DFT results

Within r2SCAN+rVV10 shifted to the HSE06 gap, As2O8W in C2/m is found to have an absorption threshold for vertical transitions at α = 1 μm⁻¹ of 4.50 eV, a calculated onset–gap separation (E_onset − E_gap) of 0.37 eV, an absorption threshold for vertical transitions at α = 10 μm⁻¹ of 5.18 eV, an α_dir(589 nm) of 0.00 per μm and a limiting efficiency of a 0.5-micrometre-thick solar cell based on the direct absorption spectrum of 0.0 %.

Within r2SCAN with spin–orbit coupling, CdNaSb in Pnma (remark: The undoped crystal's own electrons and holes change the coefficient by 10 μV/K or more up to 10¹⁸ per cm³ at 300 K, up to 10¹⁹ at 600 K and up to 10²⁰ at 900 K, and the second set's often at heavier doping and lower temperature too. Those values, of which some even have their sign reversed, hang on the gap, and on giving electrons and holes the same relaxation time. r2SCAN usually makes a gap too narrow. HSE06 gives these bands a gap of 0.43 eV) is found to have a σa/τ (undoped, 300 K) of 0.0061 ×10¹⁸ per Ω m s, a σa/τ (undoped, 600 K) of 0.15 ×10¹⁸ per Ω m s, a σa/τ (undoped, 900 K) of 0.65 ×10¹⁸ per Ω m s, an intrinsic σ/τ along b at 300 K of 0.020 ×10¹⁸ per Ω m s, an intrinsic σ/τ along b at 600 K of 0.63 ×10¹⁸ per Ω m s and an intrinsic σ/τ along b at 900 K of 2.4 ×10¹⁸ per Ω m s.

Al4AsB2P5 in P3m1 was studied in DFT (r2SCAN), where its volume equals 18.0 Å^3/atom.

BaAg2SbTe4 in I222 was studied in r2SCAN+rVV10, where its Vzz at the Ag nucleus equals -11.8 ×10²¹ V/m², its EFG asymmetry parameter η at the Ag site equals 0.28, its Vzz at the Ba nucleus equals -1.85 ×10²¹ V/m², its EFG asymmetry parameter η at the Ba site equals 0.38, its magnitude of CQ(Ba) equals 10.6 MHz and its frequency of the uppermost Ba NQR line equals 5.41 MHz.

Within hybrid DFT (HSE06), AlCdLa3S7 in P63 is found to have a calculated bandgap energy of 3.34 eV.

The (112) surface of AgSn2Te3 in Immm was studied in r2SCAN+rVV10, where its specific surface energy equals 0.46 J m-2.

Al on Ti's site in α-TiNBr in Pmmn (in equilibrium with the phases into which the crystal would decompose) was studied in r2SCAN+rVV10 with HSE06 band edges, where its formation energy with the Fermi level at midgap equals 1.58 eV.

Within r2SCAN+SOC, the (11-20) surface of BaAgSi in P63/mmc (10.9 Å film) is found to have a density of states within about 0.2 eV of the Fermi energy of 0.828 states/eV per atom.

BiLa5Sb4 in Immm was studied in r2SCAN+rVV10, where its intensity reflection coefficient at 450 nm equals 38 %, its intensity reflection coefficient at 550 nm equals 37 %, its intensity reflection coefficient at 633 nm equals 35 % and its intensity reflection coefficient at 650 nm equals 35 %.

F18Fe4Mn3 in I-43m (start: r²SCAN) was studied in G0W0@r2SCAN, where its Eg (G0W0/r2SCAN) equals 4.34 eV, its smallest direct QP gap between same-spin bands from single-shot GW on r2SCAN equals 4.35 eV, its exchange splitting of the conduction band minimum from G0W0 on top of r2SCAN equals 2.89 eV and its exchange splitting of the valence band maximum from G₀W₀ on top of r²SCAN equals 0.84 eV.

Within DFT (r2SCAN), Ba2O6RhRu in C2/m is found to have a Rh magnetic moment of 0.22 Bohr magnetons and a Ru magnetic moment of 1.43 Bohr magnetons.

Within DFT (r2SCAN), MgRuSn in Imma is found to have a calculated bandgap energy of 0.00 eV.